Calculated properties

With r2SCAN, we obtain for the HfGa2/GaP(100) interface a specific interfacial energy of 0.92 J/m2.
Calculations on AcFrPo2 (R-3m, no. 166) with HSE06 yield a calculated Eg of 2.22 eV.
Calculations on the magnesium-vacancy pair (Mg(In)–Vac(In)) in c-In2O3 with HSE06 yield a metastable (2-/3-) triple acceptor level above the valence band of 2.40 eV and a metastable (2-/3-) triple acceptor level below the conduction band of 0.20 eV.
Calculations on type-B CoSi2(111)/Si(111) contact with Ni dopant on the interfacial Co site (1.95×10¹⁴ atoms/cm²) with r2SCAN (remark: an idealized interface; this method failed its lab check) yield an electron SBH of 0.43 eV and a hole Schottky barrier height of 0.35 eV.
Calculations on LaSc3S4 (Pm-3m) (+1.5% biaxial strain in the (001) plane) with MS2 yield an electronic density of states near the Fermi level (within about 0.2 eV) of 0.589 states/eV per atom.
Calculations on CaNa2GeCl6 (R3, no. 146) ((0001)-plane biaxial strain: -2.25%, cell clamped out of plane) with DD-PBE0 yield a calculated Eg of 6.23 eV.
With r2SCAN, we obtain for Cu2Ca2As3 (Cmcm, no. 63) a colour parameter L* of 62, a CIE 1976 a* coordinate of -3, a colour coordinate b* of -11 and a CIE 1976 a,b chroma of 11.
With r2SCAN+U, we obtain for FeSb(P2O7)2 (Pna21) a number of 3p electrons per phosphorus atom in filled states of 1.1, a mean energy of the filled phosphorus 3p states measured from the valence band edge of -5.55 eV, a number of 2p electrons per oxygen atom in filled states of 5.1 and a mean energy of the filled oxygen 2p states measured from the valence band edge of -3.02 eV.
Calculations on NiTi3C (Cmcm, no. 63) with r2SCAN yield an electric field gradient (EFG) Vzz at nickel nuclei of 3.98 ×10²¹ V/m², an EFG asymmetry parameter η at the Ni site of 0.99, a magnitude of e²qQ/h at the Ni site of 15.6 MHz, a highest pure quadrupole resonance frequency of nickel of 8.96 MHz, an electric field gradient (EFG) Vzz at carbon nuclei of 0.41 ×10²¹ V/m² and an EFG asymmetry parameter η at the C site of 0.17.
With r2SCAN, we obtain for Mg2TlNaCl8 (P2/m, no. 10) a cell volume per atom of 23.8 Å³ per atom.
Calculations on Li2CrCO7P (P21, no. 4) with r2SCAN+U yield a maximum sphere-projected spin moment of 2.44 μ_B and a ΔE (lowest non-altermagnetic order minus lowest altermagnetic order) of -0.7 meV per magnetic atom.
Calculations on Zn2LaSr2As4 (C2/m, no. 12) with r2SCAN+rVV10 (remark: metallic, and in good metals electrons carry most of the heat) yield a B/G ratio of 1.65, a longitudinal speed of sound of 4.31 km s⁻¹, a shear wave velocity of 2.49 km s⁻¹, an average speed of sound of 2.77 km s⁻¹, a θD of 283 K and a κL,min of 0.61 W/mK.